Simulation summary

[DFT (PBEsol)] InCuSnS3 (Ama2, orthorhombic): unit cell volume (Z = 4) = 476.1 Å³
[r2SCAN meta-GGA] Ba4NaCuO6 (C2/m, monoclinic): volume of the conventional unit cell (24 atoms) = 423.7 Å³, volume per atom = 17.65 Å³
[r2SCAN meta-GGA] MnNiAs (Pnma, orthorhombic): volume of the conventional unit cell (12 atoms) = 166.3 Å³
[r2SCAN meta-GGA] zinc-blende GaP (F-43m): unit cell volume = 161.9 Å³, number of atoms in the cell = 8
[MACE-MPA-0+D3(BJ) (machine-learned potential)] CdZnIn4O8 (F-43m, cubic): conventional cell volume = 761.2 Å³, number of formula units Z = 4, volume per atom = 13.59 Å³
[r2SCAN meta-GGA] Mg3AgZn (Cmcm): unit-cell volume = 373.4 Å³, number of atoms in the cell = 20, volume per atom = 18.67 Å³
[DFT (PBE)] cubic Rb2SnBr6: cell volume V = 1342 Å³, number of formula units Z = 4, volume per atom = 37.27 Å³
[EAM (force field)] Cu2Al (Fm-3m, cubic): cell volume V (12 atoms) = 188.5 Å³
[HSE06 hybrid DFT] LaRh2ZnIn2 (Cccm): volume of the unit cell (24 atoms) = 488.5 Å³, volume per atom = 20.35 Å³
[r²SCAN+rVV10] HoNiIn5 (P4/mmm, tetragonal): volume of the conventional unit cell (7 atoms) = 151.9 Å³
[DFT (PBEsol)] CsRbPt3S4 (Fmm2, orthorhombic): volume of the unit cell (36 atoms) = 924.2 Å³
[r2SCAN meta-GGA] PrCu2Si2 (I4/mmm, tetragonal): unit-cell volume (Z = 2) = 166.0 Å³
[r²SCAN+U] Li2FeTeO6 (P1): unit-cell volume (Z = 1) = 105.7 Å³, volume per atom = 10.57 Å³
[r2SCAN meta-GGA] ZrMnPd6 (P4/mmm): volume of the conventional unit cell (Z = 1) = 123.8 Å³
[r2SCAN meta-GGA] BeMg3S2Se2 (R3m, rhombohedral): cell volume V (hexagonal axes) = 532.4 Å³, number of atoms in the cell = 24
[r2SCAN meta-GGA] Fe2Mo3O8 (P6_3mc, hexagonal): unit cell volume (26 atoms) = 286.3 Å³, volume per atom = 11.01 Å³
[r2SCAN meta-GGA] ScZrSn (P4/nmm, tetragonal): unit cell volume (6 atoms) = 138.2 Å³
[DFT (PBEsol)] UFeAl (P-62m, hexagonal): unit cell volume = 141.7 Å³, number of atoms in the cell = 9
[PET-OMat-S (machine-learned potential)] BaLaZn2Si2 (C2/m, monoclinic): unit cell volume = 298.2 Å³, number of atoms in the cell = 12
[r2SCAN meta-GGA] ilmenite CdSnO3: cell volume (hexagonal axes, Z = 6) = 390.0 Å³
[HSE06 hybrid DFT] Sr2PAt (R-3m, rhombohedral): unit cell volume (hexagonal axes) = 431.7 Å³, number of atoms in the cell = 12
[DFT (PBE)] CrB-type CaSi (Cmcm): conventional cell volume (8 atoms) = 190.4 Å³, volume per atom = 23.80 Å³
[SevenNet-l3i5 (machine-learned potential)] CsScBr3 (P6_3/mmc, hexagonal): unit cell volume = 347.4 Å³, number of formula units Z = 2, volume per atom = 34.74 Å³
[r²SCAN+U] CoO2 (C2/m, monoclinic): unit cell volume (24 atoms) = 251.0 Å³
[PET-OMAD-S (machine-learned potential)] ordered In0.25Ga0.25Al0.5P0.75As0.25 (Ima2, orthorhombic): cell volume V (32 atoms) = 707.9 Å³
[r²SCAN+U] Co4O3(PO4)2 (P-1, triclinic): unit cell volume (17 atoms) = 167.4 Å³
[MACE-MPA-0 (machine-learned potential)] Mn3N (P6322): volume of the unit cell (Z = 2) = 78.32 Å³, volume per atom = 9.790 Å³
[PBE+D3] GaN: unit cell volume = 46.72 Å³, number of formula units Z = 2
[DFT (PBEsol)] ordered Sr0.5Ca2.5IrO6 (P1, triclinic): unit cell volume (20 atoms) = 279.4 Å³
[DFT (PBEsol)] Cs2ScAsSe (P-6m2, hexagonal): unit cell volume (5 atoms) = 194.5 Å³
[HISS] Ga6AlAsSb6 (Imm2): cell volume V = 769.1 Å³, number of atoms in the cell = 28, volume per atom = 27.47 Å³
[r2SCAN meta-GGA] Nb2NiOs5 (Pmmn, orthorhombic): unit-cell volume (Z = 2) = 231.4 Å³